Simulation summary

Crystal & Space group & Case & Theory & Remark & Result \\
\hline
RbTlGeOSe2 & C2/m, #12 & - & r2SCAN+rVV10 & - & occupation n_4p per Se atom 4.6; centre of gravity of the occupied Se 4p states with respect to the top of the valence band -1.80 eV \\
MgPdPt2O6 & Cmmm, #65 & at 300 kelvin & r2SCAN meta-GGA & - & frequency ω at which the normalized cumulative κL reaches 50% 76 cm-1; frequency ω at which the normalized cumulative κL reaches 90% 184 cm-1 \\
Nb2O5 & P1 & O vacancy, site 1a at 0.86 0.31 0.41 & r2SCAN with HSE06 band edges & further charges may be stable & trap level Et − Ev (+/2+) 2.24 eV \\
Ti4MnPd15 & P4/mmm & - & r2SCAN meta-GGA & - & average Bader volume of Ti 9.6 Å³; average Bader volume of Mn 11.2 Å³; average Bader volume of Pd 16.4 Å³ \\
Zr3FeCo8 & R3m, #160 & - & r2SCAN meta-GGA & - & electronic density of states at the Fermi level N(EF) 0.67 per eV per atom \\
Fe8Si & R-3, #148 & j: 0.95, double counting: fixed, bands: pbesol, kelvin: 600 & PBEsol+DMFT at 600 K with J = 0.95 eV and a fixed double counting & - & magnetic-ion PDOS normalized to the total DOS at the poorer DMFT gap edge (0 when the gap is absent or determined by a wide band) 0.00 % \\
scheelite-type CsRuO4 & I41/a & - & HSE06 hybrid DFT & - & largest unsigned sphere-projected magnetic moment among ruthenium sites 0.38 μ_B \\
YIrGe2 & Immm & - & r2SCAN with spin–orbit coupling & The undoped crystal's own electrons and holes change the coefficient by 10 μV/K or more up to 10²¹ per cm³ at 300 K, up to 10²¹ at 600 K and up to 10²¹ at 900 K, and the second set's often at heavier doping and lower temperature too. Those values, of which some even have their sign reversed, hang on the overlap, and on giving electrons and holes the same relaxation time. HSE06 gives these bands no gap & intrinsic a-axis conductivity per unit relaxation time (σa/τ) at T = 300 K 380 ×10¹⁸ per Ω m s; intrinsic a-axis conductivity per unit relaxation time (σa/τ) at T = 600 K 370 ×10¹⁸ per Ω m s; intrinsic a-axis conductivity per unit relaxation time (σa/τ) at T = 900 K 370 ×10¹⁸ per Ω m s; b-axis electrical conductivity per relaxation time σ/τ of the undoped material at 300 K 80 ×10¹⁸ per Ω m s; b-axis electrical conductivity per relaxation time σ/τ of the undoped material at 600 K 81 ×10¹⁸ per Ω m s; b-axis electrical conductivity per relaxation time σ/τ of the undoped material at 900 K 84 ×10¹⁸ per Ω m s \\
AuPt2Zn & I-4m2, #119 & -3% equibiaxial strain in (001) & r2SCAN meta-GGA & - & lowest zone-center optical phonon frequency (negative if imaginary) 79.05 cm-1 \\
PdCu2F5 & C2/m, #12 & - & r2SCAN meta-GGA & doubtful: the average over energy may be far from the value at the Fermi level itself, and can even change the other way & mean density of states in a window of roughly ±0.2 eV centred on EF 0.432 states/eV per atom \\
Rb2LiAsO4 & Cmc21 & holes & HSE06 with spin–orbit coupling & The holes are so heavy that they may hop rather than move in bands, which the calculation assumes & Seebeck coefficient (1e+18 cm⁻³ doping, 600 K) 799 μV K⁻¹; Seebeck coefficient (1e+19 cm⁻³ doping, 600 K) 601 μV K⁻¹; Seebeck coefficient (1e+20 cm⁻³ doping, 600 K) 403 μV K⁻¹; Seebeck coefficient (1e+21 cm⁻³ doping, 600 K) 205 μV K⁻¹ \\
dichloroquinacridone & P-1, #2 & - & HSE06 hybrid DFT & - & calculated bandgap energy 1.9 eV \\